With r²SCAN, we obtain for Ti3WN4 (Pm-3m) a bulk modulus (K) of 320 GPa.